Computed values

When rhombohedral germanium monoarsenide (R3m) is calculated with rev-vdW-DF2, the exfoliation energy (E_exf) is 16.6 meV/Å^2. We ran r2SCAN+rVV10 on Ho2Te5O13 (P-1) (remark: 4f levels left out) and found that its exfoliation energy (E_exf) is 48.1 meV/Å^2, its exfoliation energy per atom is 69 meV per atom, its monolayer ionization energy is 5.83 eV and its monolayer electron affinity is 2.28 eV. We ran r2SCAN+rVV10 on rhombohedral AmSI (R-3m) and found that its exfoliation energy (E_exf) is 13.1 meV/Å^2, its exfoliation energy per atom is 39 meV per atom and its monolayer ionization energy is 5.69 eV.